1. GaNi5 (C2/m, #12): r²SCAN mean Bader charge (Ni) -0.09 e, mean Bader charge (Ga) 0.43 e
2. Au3Ba4 (C2/m, #12): r²SCAN interband ε2 (3 eV) 1.1, interband ε2 (5 eV) 4.2
3. KNaLaNbO5 (P4/nmm), Zr on La's site: r2SCAN with HSE06 band edges (remark: further charges may be stable) transition level above valence band (+1/0) 4.40 eV, transition level below conduction band (+1/0) 0.67 eV, transition level above valence band (0/-1) 4.73 eV, transition level below conduction band (0/-1) 0.34 eV
4. Ba2Cu3FO6Y (Pmmm, #47): r²SCAN Neel temperature 230 K, mean field temperature 385 K, Curie Weiss temperature -316 K, magnon bandwidth 424 meV, fastest magnon speed 170 km/s, slowest magnon speed 47 km/s
5. Mo0.5W0.5Te2 on PtTe2: r2SCAN+rVV10 with HSE06 band edges electron barrier from the lower sheet into the upper 0.207 eV
6. AlEu2O7Sb (Imma, #74): r²SCAN net magnetic moment 1.09 μB per atom
7. EuPRu2Si (I4mm, #107): GGA-PBEsol volume 16.3 Å³ per atom
8. ordered Mg0.5Hg0.5Te (R3m, #160), p-type carriers: r2SCAN+SOC (remark: The undoped crystal's own electrons and holes change the coefficient by 10 μV/K or more up to 10¹⁸ per cm³ at 600 K and up to 10¹⁹ at 900 K, and the second set's often at heavier doping and lower temperature too. Those values, of which some even have their sign reversed, hang on the gap, and on giving electrons and holes the same relaxation time. r2SCAN usually makes a gap too narrow. HSE06 gives these bands a gap of 0.74 eV) Seebeck coefficient at 300 K (doping 1e+18 per cm³) 384 μV/K, Seebeck coefficient at 300 K (doping 1e+19 per cm³) 209 μV/K, Seebeck coefficient at 300 K (doping 1e+20 per cm³) 104 μV/K, Seebeck coefficient at 300 K (doping 1e+21 per cm³) 27 μV/K